DFT results

When C8H8Br4 (space group P21/c) is calculated with r²SCAN+rVV10, the gap slope with pressure is -30.7 meV/GPa, the calculated gap slope with log volume is 0.39 eV, the calculated least direct gap slope with log volume is 0.23 eV and the hydrostatic bulk modulus is 12.6 GPa.

We ran r²SCAN on KErMo2O8 (space group Pbcn) (remark: 4f levels left out) and found that its gap slope with pressure is -0.3 meV/GPa, its calculated gap slope with log volume is 0.01 eV, its calculated least direct gap slope with log volume is 0.01 eV and its hydrostatic bulk modulus is 32.7 GPa.

We ran r²SCAN on MgAuO2 (space group P-1) and found that its gap slope with pressure is -5.4 meV/GPa, its calculated gap slope with log volume is 0.69 eV, its calculated least direct gap slope with log volume is 0.43 eV and its hydrostatic bulk modulus is 128 GPa.

When VRhSn (space group F-43m) is calculated with r²SCAN, the gap slope with pressure is 0.1 meV/GPa, the calculated gap slope with log volume is -0.02 eV, the calculated least direct gap slope with log volume is -0.39 eV and the hydrostatic bulk modulus is 162 GPa.